Calculations on amorphous SiO2/largely crystalline HfO2 with a layer of Pr oxide with r2SCAN (remark: a learned potential made the glass) yield a threshold shift of -0.682 V, an added thickness of 2.849 Å and an energy per cation from its crystalline oxide of -0.422 eV.
With r2SCAN, we obtain for amorphous SiO2/largely crystalline HfO2 with an oxide layer of 75% Ba and 25% Yb (remark: a learned potential made the glass) a threshold shift of -1.179 V, an added thickness of 2.938 Å and an energy per cation from its crystalline oxide of -1.099 eV.